First-principles data

With r²SCAN + spin-orbit coupling, we obtain for Cu2HgSnTe3S (Cm) (remark: The undoped crystal's own electrons and holes change the coefficient by 10 μV/K or more up to 10²⁰ per cm³ at 300 K, up to 10²⁰ at 600 K and up to 10²⁰ at 900 K, and the second set's often at heavier doping and lower temperature too. Those values, of which some even have their sign reversed, hang on the overlap, and on giving electrons and holes the same relaxation time. r2SCAN can close a real gap. HSE06 gives these bands a gap of 0.25 eV) an intrinsic S at T = 300 K along the principal axis with the smallest σ of -1 μV K⁻¹, an intrinsic S at T = 600 K along the principal axis with the smallest σ of -15 μV K⁻¹ and an intrinsic S at T = 900 K along the principal axis with the smallest σ of -25 μV K⁻¹.